When Zr7Pt3 in P63mc is calculated with DFT (r2SCAN), the volume is 22 Å³/atom.

When Cl5KLaNa in C2/c is calculated with r2SCAN+rVV10, the electron density of states mass is 33 m_e, the effective density of conduction states at 300 K is 4.8e+21 per cm³, the distance to the next conduction band is 0.00 eV, the hole mass is 4.2 m_e, the hole density of states mass is 6.1 m_e and the effective density of valence states at 300 K is 3.7e+20 per cm³.

We ran r2SCAN+U shifted to the HSE06 gap on O6Ti2W in C2/m and found that its theoretical onset above band gap is 0.75 eV, its onset of direct absorption at 10 per μm is 1.45 eV, its direct absorption at 589 nm is 9.9 per μm and its efficiency of an ideal solar cell 0.5 μm thick by direct absorption is 1.2 %.

When Cd4SeTe3 in P-43m is calculated with HSE06+SOC, the undoped conductivity over relaxation time (600 K) is 4e-05 ×10¹⁸ per Ω m s and the undoped conductivity over relaxation time (900 K) is 0.0032 ×10¹⁸ per Ω m s.

We ran DFT (r2SCAN) on Eu3SbO7 in Cmcm and found that its field gradient Vzz (Sb) is 13.1 ×10²¹ V/m², its field gradient's asymmetry (Sb) is 0.36, its quadrupole coupling size (Sb) is 173 MHz and its highest NQR line (Sb) is 50.5 MHz.

We ran DFT (r2SCAN) on Cr6V7 in R-3m (+4.5% biaxial strain in the (0001) plane) and found that its mean in-plane stress, positive in tension is 12.77 GPa.

When a (001)-oriented Cu4Ni9V3 surface in P21/m (no spin) is calculated with DFT (r2SCAN), the surface energy is 1.6 J/m2.

When GeO2 in C2221 is calculated with DFT (r2SCAN), the density is 3.58 g/cm³. As measured, GeO2 (amorphous) has a density of 3.64 g/cm³.

When AsGePd4 in Pnma is calculated with DFT (r2SCAN), the electrons per atom (filled shells, Pd 4d) is 9.2, the band centre from the Fermi level (filled shells, Pd 4d) is -3.55 eV, the electrons per atom (filled shells, Ge 4s) is 1.4, the band centre from the Fermi level (filled shells, Ge 4s) is -9.90 eV, the electrons per atom (filled shells, Ge 4p) is 2.7 and the band centre from the Fermi level (filled shells, Ge 4p) is -4.66 eV.

We ran PET-OMat-S (machine-learned potential) on beta-molybdenum digermanide (+2.4% biaxial strain in the (100) plane) and found that its energy relative to the unstrained cell is 15.67 meV/atom and its mean in-plane stress, positive in tension is 6.487 GPa.

When Cs4FeO3 in P-1 is calculated with r2SCAN+U+rVV10, the energy above hull is 0.0 meV/atom and the density is 5.10 g/cm³.

When Ho5NiPb3 in P63/mcm is calculated with DFT (r2SCAN), the interband ε2 (3 eV) is 12 and the interband ε2 (5 eV) is 9.7.